Compound & Symmetry & System & Functional & Result \\
\hline
C$_2$N$_2$S & Pbca & +2% (100) biaxial strain & r²SCAN+D3(BJ)-ATM & strain energy per atom 0.855 meV per atom; direction-averaged in-plane stress σ$_{ip}$ (positive for tension) 0.378 GPa \\
AlRu$_2$Sc(0 0 1) & P4/mmm & terminated by ScAl over 2 Ru & r2SCAN meta-GGA & vacuum work function 2.6 eV \\
SiSe$_2$ & P2$_1$/c & - & HSE06 hybrid DFT & electronic dielectric constant 5.13; real part of the refractive index 2.26; double refraction 0.295; normal-incidence reflectance below the band gap 0.150; electronic dipole polarizability 11.0 Å³ per formula unit \\
CsAgPtF6 & P312 & - & r²SCAN-L & heat of formation -1.8 eV per atom \\
CsPuP$_2$O$_8$ & P$\bar{3}$ & - & r2SCAN meta-GGA & net spin moment 0.2 μ_B/atom \\
RuCoAl & Cmcm & - & r²SCAN+rVV10 & heat of formation -0.2 eV per atom \\
Zr2N2Te & Immm & - & GGA-PBEsol & atomic volume 19 Å^3/atom \\
PuNp$_2$K$_2$S$_6$ & C2/m & - & r²SCAN+rVV10 & magnetic polarization J 0.44 T; spin polarization of the density of states at the Fermi level 100 % \\